DFT results

La2PuO6 in Immm / r2SCAN+U / Pu 5f orbital occupancy per atom: 4.6 / occupied Pu 5f band centre relative to the VBM: -1.81 eV / O 2p orbital occupancy per atom: 4.6 / occupied O 2p band centre relative to the VBM: -2.01 eV
MgZrRuRh in P4mm / r²SCAN / V_zz(Rh): -3.95 ×10²¹ V/m² / Rh quadrupolar asymmetry parameter η_Q: 0.00
Ba4PaRu3O12 in Cm / r2SCAN shifted to the HSE06 gap / calculated offset of the absorption onset above the band gap: 0.05 eV / direct absorption edge (α = 10 μm⁻¹): 1.78 eV / linear absorption coefficient (direct transitions, 589 nm): 22 per μm / maximum theoretical PV efficiency for a 0.5-micrometer-thick absorber (direct absorption only): 28.0 %
Pd12Au3Sb in P4/mmm / r²SCAN / V_zz(Sb): -4.01 ×10²¹ V/m² / Sb quadrupolar asymmetry parameter η_Q: 0.00 / absolute value of eQV_zz/h at the antimony nucleus: 52.6 MHz / highest Sb NQR frequency: 15.8 MHz